First-principles data

[r²SCAN+U] cobalt(IV) oxide (Pa-3): bulk elastic modulus = 168 GPa
[r²SCAN+rVV10] Sb8Te9 (R-3m): imaginary dielectric function ε2 (interband only) at 3 eV = 14, imaginary dielectric function ε2 (interband only) at 5 eV = 2.7
[r²SCAN+rVV10] C13H10CrO5S (P-1): EFG Vzz (Cr) = 4.32 ×10²¹ V/m², ηQ(Cr) = 0.49, magnitude of the Cr quadrupole coupling constant = 15.7 MHz, highest NQR transition frequency for Cr = 8.14 MHz, EFG Vzz (S) = -20.7 ×10²¹ V/m², ηQ(S) = 0.67
[r²SCAN+rVV10] C9H14N2O2S (P-1): splitting of the top two valence bands = 0.04 eV
[r²SCAN+rVV10] Tb2TeSe2 (Immm): me* along a = 0.19 m0, effective mass of electrons along the crystallographic c axis = 0.57 m0, conduction-band effective mass along b = 1.3 m0
[HSE] KSc3S5 (Pnma): calculated smallest valence-to-conduction band separation at the same k-point = 2.05 eV
[r²SCAN and r²SCAN+rVV10] Mg3In2Se6 (R3) (remark: signs depend on the cell's orientation): purely electronic Pockels coefficient r33 = -2.70 pm/V, purely electronic Pockels coefficient r11 = -1.78 pm/V, purely electronic Pockels coefficient r13 = 0.76 pm/V, purely electronic Pockels coefficient r51 = 0.77 pm/V, purely electronic Pockels coefficient r22 = -0.01 pm/V, purely electronic Pockels coefficient r41 = 0.00 pm/V
[r²SCAN] CaAl2Se2S2 (Cccm), (113) surface, ending in CaAl2 over S, from the bulk band edges: surface EA = 2.51 eV
[r²SCAN+SOC] Ag2HgGeTe2Se2 (C2), conduction electrons (remark: The undoped crystal's own electrons and holes change the coefficient by 10 μV/K or more up to 10¹⁸ per cm³ at 600 K and up to 10¹⁹ at 900 K, and the second set's often at heavier doping and lower temperature too. Those values hang on the gap, and on giving electrons and holes the same relaxation time. r2SCAN usually makes a gap too narrow. HSE06 gives these bands a gap of 0.46 eV): absolute Seebeck coefficient S(T = 300 K) at doping level N = 1e+18 cm⁻³ = -186 μV/K, absolute Seebeck coefficient S(T = 300 K) at doping level N = 1e+19 cm⁻³ = -75 μV/K, absolute Seebeck coefficient S(T = 300 K) at doping level N = 1e+20 cm⁻³ = -65 μV/K
[r²SCAN+rVV10] cubic Na2S(111) grown on rhombohedral KErS2(0001): interfacial work of separation = 0.716 J/m^2, shortest interfacial contact distance = 2.84 Å, interfacial dipole = 2.47 eV
[r²SCAN] Ba3Rh2WO9 (P63/mmc): valence-band Fröhlich constant = 3.32, polaron binding energy Ep (holes) = 173 meV, effective longitudinal optical phonon frequency = 50 meV
[HSE] C28H28Cl2Sn2 (P-1): calculated Eg = 4.87 eV
[r²SCAN+U] BaCu3O4 (Cmmm), temperature: 300 (remark: without scattering by spins): r2SCAN+U Boltzmann-transport lattice thermal conductivity κl along the highest-κ direction at 300 K = 7.12 W m-1 K-1, orientation-averaged κph at 300 K with all elements monoisotopic (Boltzmann transport, r2SCAN with a Hubbard U correction) = 5.68 W m-1 K-1, lattice thermal conductivity along the a axis at 300 K from the Boltzmann transport equation with r2SCAN+U = 6.82 W m-1 K-1, b-axis κL at 300 K from the phonon BTE with r2SCAN+U = 7.12 W m-1 K-1, lattice thermal conductivity along the c axis at 300 K (BTE, r2SCAN+U) = 2.98 W m-1 K-1
[HSE] Nb3Al2C (P4_132) (remark: doubtful: it includes the strain energy of another functional's geometry): ΔHf = -0.62 eV atom⁻¹
[r²SCAN] LuHfN2 (R-3m), neutral nitrogen-site vacancy, N-rich growth conditions: energy of formation = 4.52 eV
[r²SCAN+rVV10] C24H20I2N4O10 (P-1): E above hull = 327 meV atom⁻¹, cohesive energy = 4.96 eV atom⁻¹, D_calc = 2.08 g/cm3, formation energy with SOC = -0.251 eV atom⁻¹